Calculations on the (0 0 1) face of Au3Y (Pmmn, no. 59) (t_film = 10.2 Å) with DFT-PBEsol yield a mean nearest-neighbour (NN) spacing of 2.859 Å, a vertical distance between the film's topmost and bottommost nuclei of 8.114 Å and a smallest interatomic separation of 2.802 Å.
With DFT (r2SCAN), we obtain for A15 IrCr3 (+1.5% (001) biaxial strain) (remark: doubtful) a mean nearest-neighbour (NN) spacing of 2.349 Å and an ε_zz (z normal to the (001) plane) of -1.247 %.
With DFT (r2SCAN), we obtain for iron trigallide (P4_2/mnm, no. 136) ([100], [001] shear strain component = +6.75%) a mean nearest-neighbour (NN) spacing of 2.352 Å, a minimum first-shell coordination distance d_min of Ga of 2.330 Å and a longest Ga–neighbour distance in the first coordination sphere of 2.558 Å.
Calculations on Sn2Si2CGe3 (Cmm2) (+1.5% shear strain between [001] and [010]) with DFT (r2SCAN) yield a mean nearest-neighbour (NN) spacing of 2.233 Å, a minimum first-shell coordination distance d_min of Sn of 2.304 Å and a longest Sn–neighbour distance in the first coordination sphere of 2.595 Å.